LaMgAgIn in F-43m was studied in r²SCAN, where its dip position in the reflection spectrum equals 460 nm and its R at the reflectance dip equals 54 %.

Within r2SCAN+rVV10, AsSe in Pmma is found to have a dip position in the reflection spectrum of 410 nm and a R at the reflectance dip of 34 %.

Within r²SCAN, Sr$_3$Pd$_2$Pt$_2$Ga$_4$ in P$\bar{3}$m1 is found to have a dip position in the reflection spectrum of 400 nm and a R at the reflectance dip of 38 %.

Within r²SCAN, Sc$_3$Zn$_2$Si$_3$ in Cmcm is found to have a dip position in the reflection spectrum of 660 nm and a R at the reflectance dip of 47 %.